| Formula | Symmetry | Theory | Result |
|---|---|---|---|
| In₅S₅Br | No. 31 | r²SCAN | rms displacement of In along the a axis at 298 K 0.141 Å; r.m.s. amplitude of vibration of indium parallel to the b axis at 298 K 0.147 Å; root mean square atomic displacement (In, ∥ c, 298 K) 0.147 Å; rms displacement of S along the a axis at 298 K 0.104 Å; r.m.s. amplitude of vibration of sulfur parallel to the b axis at 298 K 0.119 Å; root mean square atomic displacement (S, ∥ c, 298 K) 0.118 Å |
| Na2BaCuV2O8 | C2/c | r²SCAN | rms displacement of O along the a axis at 298 K 0.115 Å; r.m.s. amplitude of vibration of oxygen parallel to the b axis at 298 K 0.115 Å; root mean square atomic displacement (O, ∥ c, 298 K) 0.100 Å |
| Ni₂TlS₂ | No. 139 | r²SCAN | root mean square atomic displacement (Tl, ∥ c, 298 K) 0.192 Å; root-mean-square displacement of thallium perpendicular to the c axis at 298 K 0.184 Å; root mean square atomic displacement (Ni, ∥ c, 298 K) 0.161 Å; root-mean-square displacement of nickel perpendicular to the c axis at 298 K 0.094 Å; root mean square atomic displacement (S, ∥ c, 298 K) 0.123 Å; root-mean-square displacement of sulfur perpendicular to the c axis at 298 K 0.113 Å |
| RbAuTe | Pmma | r²SCAN+rVV10 | rms displacement of Te along the a axis at 298 K 0.135 Å; r.m.s. amplitude of vibration of tellurium parallel to the b axis at 298 K 0.170 Å; root mean square atomic displacement (Te, ∥ c, 298 K) 0.131 Å |
| AcSI | R-3m | r²SCAN+rVV10 | root mean square atomic displacement (Ac, ∥ c, 298 K) 0.119 Å; root-mean-square displacement of actinium perpendicular to the c axis at 298 K 0.098 Å; root mean square atomic displacement (S, ∥ c, 298 K) 0.122 Å; root-mean-square displacement of sulfur perpendicular to the c axis at 298 K 0.102 Å; root mean square atomic displacement (I, ∥ c, 298 K) 0.123 Å; root-mean-square displacement of iodine perpendicular to the c axis at 298 K 0.135 Å |
| Hf7TiO16 | P1 | r²SCAN | rms displacement of O along the a axis at 298 K 0.071 Å; r.m.s. amplitude of vibration of oxygen parallel to the b axis at 298 K 0.072 Å; root mean square atomic displacement (O, ∥ c, 298 K) 0.069 Å |
| rutile manganese difluoride | - | r²SCAN+U | root mean square atomic displacement (Mn, ∥ c, 298 K) 0.083 Å; root-mean-square displacement of manganese perpendicular to the c axis at 298 K 0.101 Å; root mean square atomic displacement (F, ∥ c, 298 K) 0.104 Å; root-mean-square displacement of fluorine perpendicular to the c axis at 298 K 0.132 Å |
| AgRb₂Cl₃ | No. 62 | r²SCAN+rVV10 | rms displacement of Rb along the a axis at 298 K 0.158 Å; r.m.s. amplitude of vibration of rubidium parallel to the b axis at 298 K 0.152 Å; root mean square atomic displacement (Rb, ∥ c, 298 K) 0.159 Å; rms displacement of Ag along the a axis at 298 K 0.174 Å; r.m.s. amplitude of vibration of silver parallel to the b axis at 298 K 0.178 Å; root mean square atomic displacement (Ag, ∥ c, 298 K) 0.184 Å |
| B₄TeO₈ | No. 15 | r²SCAN | rms displacement of B along the a axis at 298 K 0.063 Å; r.m.s. amplitude of vibration of boron parallel to the b axis at 298 K 0.058 Å; root mean square atomic displacement (B, ∥ c, 298 K) 0.064 Å; rms displacement of Te along the a axis at 298 K 0.084 Å; r.m.s. amplitude of vibration of tellurium parallel to the b axis at 298 K 0.060 Å; root mean square atomic displacement (Te, ∥ c, 298 K) 0.074 Å |
| NiMn4O8 | C2/m | r²SCAN+U | rms displacement of O along the a axis at 298 K 0.080 Å; r.m.s. amplitude of vibration of oxygen parallel to the b axis at 298 K 0.066 Å; root mean square atomic displacement (O, ∥ c, 298 K) 0.075 Å |
| manganotantalite (manganese(II) tantalate) | - | r²SCAN+U | rms displacement of O along the a axis at 298 K 0.079 Å; r.m.s. amplitude of vibration of oxygen parallel to the b axis at 298 K 0.079 Å; root mean square atomic displacement (O, ∥ c, 298 K) 0.075 Å |
| CrCoCu₂O₄ | No. 164 | r²SCAN+U | root mean square atomic displacement (O, ∥ c, 298 K) 0.060 Å; root-mean-square displacement of oxygen perpendicular to the c axis at 298 K 0.067 Å |
| Hf₂MnBa₃O₉ | No. 164 | r²SCAN+U | root mean square atomic displacement (Ba, ∥ c, 298 K) 0.071 Å; root-mean-square displacement of barium perpendicular to the c axis at 298 K 0.070 Å; root mean square atomic displacement (Mn, ∥ c, 298 K) 0.052 Å; root-mean-square displacement of manganese perpendicular to the c axis at 298 K 0.051 Å; root mean square atomic displacement (Hf, ∥ c, 298 K) 0.051 Å; root-mean-square displacement of hafnium perpendicular to the c axis at 298 K 0.052 Å |
| MnZnP₂O₇ | No. 14 | r²SCAN+U | rms displacement of Zn along the a axis at 298 K 0.078 Å; r.m.s. amplitude of vibration of zinc parallel to the b axis at 298 K 0.074 Å; root mean square atomic displacement (Zn, ∥ c, 298 K) 0.093 Å; rms displacement of Mn along the a axis at 298 K 0.081 Å; r.m.s. amplitude of vibration of manganese parallel to the b axis at 298 K 0.075 Å; root mean square atomic displacement (Mn, ∥ c, 298 K) 0.093 Å |
| chalcopyrite cadmium tin diarsenide | No. 122 | r²SCAN+rVV10 | root mean square atomic displacement (Cd, ∥ c, 298 K) 0.137 Å; root-mean-square displacement of cadmium perpendicular to the c axis at 298 K 0.135 Å; root mean square atomic displacement (Sn, ∥ c, 298 K) 0.103 Å; root-mean-square displacement of tin perpendicular to the c axis at 298 K 0.108 Å; root mean square atomic displacement (As, ∥ c, 298 K) 0.112 Å; root-mean-square displacement of arsenic perpendicular to the c axis at 298 K 0.109 Å |
| GaIr₂Nb₂Sb | No. 122 | r²SCAN | root mean square atomic displacement (Nb, ∥ c, 298 K) 0.056 Å; root-mean-square displacement of niobium perpendicular to the c axis at 298 K 0.057 Å; root mean square atomic displacement (Ir, ∥ c, 298 K) 0.057 Å; root-mean-square displacement of iridium perpendicular to the c axis at 298 K 0.057 Å; root mean square atomic displacement (Ga, ∥ c, 298 K) 0.068 Å; root-mean-square displacement of gallium perpendicular to the c axis at 298 K 0.071 Å |
| BaAg2ZnF8 | P-1 | r²SCAN | rms displacement of Zn along the a axis at 298 K 0.116 Å; r.m.s. amplitude of vibration of zinc parallel to the b axis at 298 K 0.100 Å; root mean square atomic displacement (Zn, ∥ c, 298 K) 0.096 Å; rms displacement of F along the a axis at 298 K 0.144 Å; r.m.s. amplitude of vibration of fluorine parallel to the b axis at 298 K 0.139 Å; root mean square atomic displacement (F, ∥ c, 298 K) 0.133 Å |
| Cu₄Sc₃Si₄ | No. 71 | r²SCAN | rms displacement of Sc along the a axis at 298 K 0.069 Å; r.m.s. amplitude of vibration of scandium parallel to the b axis at 298 K 0.080 Å; root mean square atomic displacement (Sc, ∥ c, 298 K) 0.067 Å; rms displacement of Cu along the a axis at 298 K 0.084 Å; r.m.s. amplitude of vibration of copper parallel to the b axis at 298 K 0.072 Å; root mean square atomic displacement (Cu, ∥ c, 298 K) 0.091 Å |
| Ba₃Te₂O₉ | No. 194 | r²SCAN | root mean square atomic displacement (Ba, ∥ c, 298 K) 0.102 Å; root-mean-square displacement of barium perpendicular to the c axis at 298 K 0.091 Å; root mean square atomic displacement (Te, ∥ c, 298 K) 0.074 Å; root-mean-square displacement of tellurium perpendicular to the c axis at 298 K 0.068 Å; root mean square atomic displacement (O, ∥ c, 298 K) 0.097 Å; root-mean-square displacement of oxygen perpendicular to the c axis at 298 K 0.101 Å |
| TiAlCa₂Si₂O₉F | No. 1 | r²SCAN | rms displacement of Ca along the a axis at 298 K 0.083 Å; r.m.s. amplitude of vibration of calcium parallel to the b axis at 298 K 0.077 Å; root mean square atomic displacement (Ca, ∥ c, 298 K) 0.146 Å; rms displacement of Al along the a axis at 298 K 0.064 Å; r.m.s. amplitude of vibration of aluminum parallel to the b axis at 298 K 0.062 Å; root mean square atomic displacement (Al, ∥ c, 298 K) 0.060 Å |
| W₂Mn₂LaSr₃O₁₂ | No. 1 | r²SCAN+U | rms displacement of Sr along the a axis at 298 K 0.089 Å; r.m.s. amplitude of vibration of strontium parallel to the b axis at 298 K 0.092 Å; root mean square atomic displacement (Sr, ∥ c, 298 K) 0.087 Å; rms displacement of La along the a axis at 298 K 0.082 Å; r.m.s. amplitude of vibration of lanthanum parallel to the b axis at 298 K 0.084 Å; root mean square atomic displacement (La, ∥ c, 298 K) 0.077 Å |
| Ca2MoF8 | C2/m | r²SCAN+U | rms displacement of F along the a axis at 298 K 0.116 Å; r.m.s. amplitude of vibration of fluorine parallel to the b axis at 298 K 0.106 Å; root mean square atomic displacement (F, ∥ c, 298 K) 0.122 Å |
| Ho₂SiO₅ (holmium oxyorthosilicate) | No. 14 | r²SCAN | rms displacement of Ho along the a axis at 298 K 0.066 Å; r.m.s. amplitude of vibration of holmium parallel to the b axis at 298 K 0.064 Å; root mean square atomic displacement (Ho, ∥ c, 298 K) 0.064 Å; rms displacement of Si along the a axis at 298 K 0.060 Å; r.m.s. amplitude of vibration of silicon parallel to the b axis at 298 K 0.060 Å; root mean square atomic displacement (Si, ∥ c, 298 K) 0.062 Å |
| CrCaBaF₇ | No. 13 | r²SCAN+U | rms displacement of Ba along the a axis at 298 K 0.101 Å; r.m.s. amplitude of vibration of barium parallel to the b axis at 298 K 0.104 Å; root mean square atomic displacement (Ba, ∥ c, 298 K) 0.090 Å; rms displacement of Ca along the a axis at 298 K 0.085 Å; r.m.s. amplitude of vibration of calcium parallel to the b axis at 298 K 0.087 Å; root mean square atomic displacement (Ca, ∥ c, 298 K) 0.089 Å |